DFT results

r²SCAN with spin–orbit coupling gives positive charge carriers (holes) in ordered Hg0.75Cd0.25Te (No. 31) (remark: The undoped crystal's own electrons and holes change the coefficient by 10 μV/K or more up to 10¹⁹ per cm³ at 300 K, up to 10¹⁹ at 600 K and up to 10²⁰ at 900 K, and the second set's often at heavier doping and lower temperature too. Those values, of which some even have their sign reversed, hang on the gap, and on giving electrons and holes the same relaxation time. r2SCAN can close a real gap) a thermoelectric power (TEP) at 600 K with doping of 1e+18 per cubic centimetre of -66 μV K⁻¹, a thermoelectric power (TEP) at 600 K with doping of 1e+19 per cubic centimetre of 41 μV K⁻¹, a thermoelectric power (TEP) at 600 K with doping of 1e+20 per cubic centimetre of 157 μV K⁻¹ and a thermoelectric power (TEP) at 600 K with doping of 1e+21 per cubic centimetre of 47 μV K⁻¹.

r2SCAN predicts that Ni5B16 (No. 51) has a mean atoms-in-molecules (AIM) basin volume for Ni of 8.8 Å3 and a mean atoms-in-molecules (AIM) basin volume for B of 6.9 Å3.